Calculated properties

| crystal | symmetry | functional | result |
|---|---|---|---|
| Al4Ni2PdRu | R-3m, rhombohedral | r2SCAN meta-GGA | interband contribution to ε2 at 3 eV 7.9; interband contribution to ε2 at 5 eV 7.0 |
| P2Pd8Sn | C2/m, monoclinic | r2SCAN meta-GGA | interband contribution to ε2 at 3 eV 9.2; interband contribution to ε2 at 5 eV 6.7 |
| Mg2Ni3Sb | R-3m | r2SCAN meta-GGA | interband contribution to ε2 at 0.5 eV 49; interband contribution to ε2 at 0.75 eV 50; interband contribution to ε2 at 1 eV 42; interband contribution to ε2 at 1.25 eV 27; interband contribution to ε2 at 1.5 eV 22; interband contribution to ε2 at 2 eV 13 |
| Cu4Pt5Zn | P4/mmm, tetragonal | r2SCAN meta-GGA | interband contribution to ε2 at 0.5 eV 57; interband contribution to ε2 at 0.75 eV 36; interband contribution to ε2 at 1 eV 29; interband contribution to ε2 at 1.25 eV 26; interband contribution to ε2 at 1.5 eV 21; interband contribution to ε2 at 2 eV 14 |
| BaGe2Ru | P21/m, monoclinic | r2SCAN meta-GGA | interband contribution to ε2 at 0.5 eV 60; interband contribution to ε2 at 0.75 eV 38; interband contribution to ε2 at 1 eV 26; interband contribution to ε2 at 1.25 eV 20; interband contribution to ε2 at 1.5 eV 19; interband contribution to ε2 at 2 eV 17 |
| Bi3Pd4 | I4/mmm, tetragonal | r2SCAN meta-GGA | interband contribution to ε2 at 3 eV 13; interband contribution to ε2 at 5 eV 8.8 |
| Zr3CoAl3Si2 | P-62m | r2SCAN meta-GGA | interband contribution to ε2 at 0.5 eV 51; interband contribution to ε2 at 0.75 eV 25; interband contribution to ε2 at 1 eV 22; interband contribution to ε2 at 1.25 eV 28; interband contribution to ε2 at 1.5 eV 27; interband contribution to ε2 at 2 eV 23 |
| IrMg6Zn12 | R-3, rhombohedral | r2SCAN meta-GGA | interband contribution to ε2 at 3 eV 12; interband contribution to ε2 at 5 eV 3.5 |
| Ge6NbZr2 | C222, orthorhombic | r2SCAN meta-GGA | interband contribution to ε2 at 0.5 eV 43; interband contribution to ε2 at 0.75 eV 32; interband contribution to ε2 at 1 eV 32; interband contribution to ε2 at 1.25 eV 30; interband contribution to ε2 at 1.5 eV 31; interband contribution to ε2 at 2 eV 27 |
| AlScZn2 | Amm2, orthorhombic | r2SCAN meta-GGA | interband contribution to ε2 at 0.5 eV 56; interband contribution to ε2 at 0.75 eV 49; interband contribution to ε2 at 1 eV 43; interband contribution to ε2 at 1.25 eV 31; interband contribution to ε2 at 1.5 eV 29; interband contribution to ε2 at 2 eV 19 |
| GeLa4Sb2Se | P2/m, monoclinic | r2SCAN+rVV10 | interband contribution to ε2 at 3 eV 9.4; interband contribution to ε2 at 5 eV 9.8 |
| RuTa3V2 | P4/mmm, tetragonal | r2SCAN meta-GGA | interband contribution to ε2 at 3 eV 19; interband contribution to ε2 at 5 eV 14 |